Computed values

compound; space group; system; functional; result
La2Nb2N5; C2/m; -; r²SCAN; states at the Fermi level 0.17 per eV per atom
ordered Mg0.5Hg0.5SnP2; I-4; -; r²SCAN+rVV10; "lattice thermal conductivity along a at 300 K by the Boltzmann equation in r2SCAN 4.81 W/(m K); lattice thermal conductivity along b at 300 K by the Boltzmann equation in r2SCAN 4.81 W/(m K); lattice thermal conductivity along c at 300 K by the Boltzmann equation in r2SCAN 3.84 W/(m K); free path beyond which half of the heat is carried at 300 K by the Boltzmann equation in r2SCAN 125.8 nm; mean lattice thermal conductivity with one isotope of each element at 300 K by the Boltzmann equation in r2SCAN 4.61 W/(m K); share of the heat-carrying phonons' scattering that is by four-phonon collisions in r2SCAN with dispersion forces at 300 K 21 %"
FeCo2Al8; Immm; -; r²SCAN; "states at the Fermi level per eV per atom of its element (Fe 3d) 0.43; states at the Fermi level per eV per atom of its element (Co 3d) 0.27; states at the Fermi level per eV per atom of its element (Al 3p) 0.10"
TiNiGa(10-10) surface; P-62m; terminated by half a plane of TiNiGa, with Ga beneath; r²SCAN; work function 4.22 eV